Formula; Symmetry; Functional; Remark; Total spin moment [μB per formula unit]
PdNi2Co2In; P3m1; DFT (PBEsol); another spin order may be lower; 3.72